Computed values

At the DFT-r2SCAN level, CsGaSe2 (space group C2/c) shows an average Ga-site bond length (4 nearest neighbors) of 2.420 angstrom.